Formula	Symmetry	Functional	Mg-site bond length averaged over the 4 nearest neighbours [Å]
Mg4Hg2Se2TeS3	C2	GGA-PBEsol	2.563